First-principles data

Zn3Au2Ni (space group P4/mmm) was studied in SevenNet-0 (machine-learned potential) (remark: doubtful: it relaxed to a cell whose proportions differ from the given one's by over 8%), where its lowest optical phonon at the zone centre (negative if imaginary) equals 27.03 cm⁻¹.

MnK2Cl4Br2 (space group I4/mmm) (+2.4% biaxial strain in the (001) plane, other dimensions held) was studied in MACE-MPA-0 (machine-learned potential), where its lowest optical phonon at the zone centre (negative if imaginary) equals -32.27 cm⁻¹.

CoCaS2O8 (space group C2/m) was studied in r²SCAN, where its lowest optical phonon at the zone centre (negative if imaginary) equals -44.08 cm⁻¹.

Within MACE-MPA-0 (machine-learned potential), SnAg4Mg (space group F-43m) (on the lattice of MgCu4Sn) is found to have a lowest optical phonon at the zone centre (negative if imaginary) of -100.0 cm⁻¹.

In3AsS2 (space group Immm) (on the lattice of Sc3AsS2) was studied in r²SCAN, where its lowest optical phonon at the zone centre (negative if imaginary) equals 78.39 cm⁻¹.

Within GGA-PBEsol, InPdTiZr (space group P4mm) is found to have a lowest optical phonon at the zone centre (negative if imaginary) of 94.07 cm⁻¹, a resistivity from phonons at 300 K (in the basal plane) of 36.81 μΩ cm, a resistivity from phonons at 300 K (along c) of 36.45 μΩ cm, an electron-phonon coupling constant λ of 0.533 and an electrons' mean free path at 300 K of 3.960 nm.

ReTa4 (space group R-3m) was studied in MACE-MPA-0 (machine-learned potential), where its lowest optical phonon at the zone centre (negative if imaginary) equals 132.5 cm⁻¹.

Within LDA, GaPdHfLi (space group F-43m) is found to have a lowest optical phonon at the zone centre (negative if imaginary) of 164.9 cm⁻¹.